## monoclinic CePuO₅ in C2/c, monoclinic
r2SCAN shifted to the HSE06 gap results
RI (long-wavelength limit): 2.31
high-frequency dielectric constant ε∞: 5.35
index of refraction n for 589 nm light: 2.56
Δn(λ → ∞): 0.166
optical anisotropy Δn (589 nm): 0.349
absorption threshold for vertical transitions at α = 1 μm⁻¹: 2.42 eV

## monoclinic KHgMnBr₅ in C2/c, monoclinic
r2SCAN+U+rVV10 shifted to the HSE06 gap results
RI (long-wavelength limit): 1.95
high-frequency dielectric constant ε∞: 3.79
index of refraction n for 589 nm light: 2.05
Δn(λ → ∞): 0.106
optical anisotropy Δn (589 nm): 0.133
absorption threshold for vertical transitions at α = 1 μm⁻¹: 2.78 eV

## monoclinic La₂UPuN₆ in P2₁/c, monoclinic
r2SCAN shifted to the HSE06 gap results
RI (long-wavelength limit): 2.95
high-frequency dielectric constant ε∞: 8.68
index of refraction n for 589 nm light: 3.36
Δn(λ → ∞): 0.206
optical anisotropy Δn (589 nm): 0.249
absorption threshold for vertical transitions at α = 1 μm⁻¹: 2.03 eV

## SrAgBiSe3 in P21/m
r2SCAN shifted to the HSE06 gap + SOC results
RI (long-wavelength limit): 3.16
high-frequency dielectric constant ε∞: 10.0
index of refraction n for 589 nm light: 3.93
Δn(λ → ∞): 0.145
optical anisotropy Δn (589 nm): 0.258
absorption threshold for vertical transitions at α = 1 μm⁻¹: 1.38 eV